First-principles data

Zn3Au2Sc (P6/mmm, no. 191) | r2SCAN meta-GGA | interband ε2 at 3 eV 15 | interband ε2 at 5 eV 7.6
GaAuSr (Imm2, no. 44) | r2SCAN meta-GGA | interband ε2 at 3 eV 7.1 | interband ε2 at 5 eV 5.3
Sn3AuSr2 (Cm, no. 8) | r2SCAN meta-GGA | interband ε2 at 3 eV 15 | interband ε2 at 5 eV 5.0
In3ZnPd3 (R-3m, no. 166) | r2SCAN meta-GGA | interband ε2 at 0.5 eV 45 | interband ε2 at 0.75 eV 17 | interband ε2 at 1 eV 10 | interband ε2 at 1.25 eV 8.3 | interband ε2 at 1.5 eV 4.8 | interband ε2 at 2 eV 4.3
BaRu2In9 (P6/mmm) | r2SCAN meta-GGA | interband ε2 at 0.5 eV 25 | interband ε2 at 0.75 eV 15 | interband ε2 at 1 eV 17 | interband ε2 at 1.25 eV 24 | interband ε2 at 1.5 eV 37 | interband ε2 at 2 eV 27
Ag7Zn2Al3 (P2/m) | r2SCAN meta-GGA | interband ε2 at 3 eV 9.1 | interband ε2 at 5 eV 3.3
TiAlGe (Cmcm) | r2SCAN meta-GGA | interband ε2 at 3 eV 18 | interband ε2 at 5 eV 18
In3Au2La2 (C2/m, no. 12) | r2SCAN meta-GGA | interband ε2 at 3 eV 11 | interband ε2 at 5 eV 6.6
Al5Co (I4/mcm, no. 140) | r2SCAN meta-GGA | interband ε2 at 0.5 eV 19 | interband ε2 at 0.75 eV 36 | interband ε2 at 1 eV 37 | interband ε2 at 1.25 eV 38 | interband ε2 at 1.5 eV 31 | interband ε2 at 2 eV 31
Au4Ag (C2/m, no. 12) | r2SCAN meta-GGA | interband ε2 at 0.5 eV 67 | interband ε2 at 0.75 eV 17 | interband ε2 at 1 eV 6.3 | interband ε2 at 1.25 eV 3.1 | interband ε2 at 1.5 eV 1.8 | interband ε2 at 2 eV 0.95
Au2Mg3Sr (P6/mmm, no. 191) | r2SCAN meta-GGA | interband ε2 at 3 eV 3.4 | interband ε2 at 5 eV 3.4
SnHgEu (P63mc, no. 186) | r2SCAN meta-GGA | interband ε2 at 0.5 eV 19 | interband ε2 at 0.75 eV 19 | interband ε2 at 1 eV 27 | interband ε2 at 1.25 eV 20 | interband ε2 at 1.5 eV 20 | interband ε2 at 2 eV 41
Sc3CSeF (P21/m, no. 11) | r2SCAN meta-GGA | interband ε2 at 0.5 eV 15 | interband ε2 at 0.75 eV 7.9 | interband ε2 at 1 eV 8.1 | interband ε2 at 1.25 eV 6.8 | interband ε2 at 1.5 eV 4.9 | interband ε2 at 2 eV 4.4
H2I3 (Fdd2, no. 43) | r2SCAN+rVV10 | interband ε2 at 3 eV 0.02 | interband ε2 at 5 eV 0.02
Pt6PdCaSr2B2 (R-3m, no. 166) | r2SCAN meta-GGA | interband ε2 at 3 eV 11 | interband ε2 at 5 eV 5.8
Al2Ag3Yb (Cmmm, no. 65) | r2SCAN meta-GGA | interband ε2 at 3 eV 11 | interband ε2 at 5 eV 5.2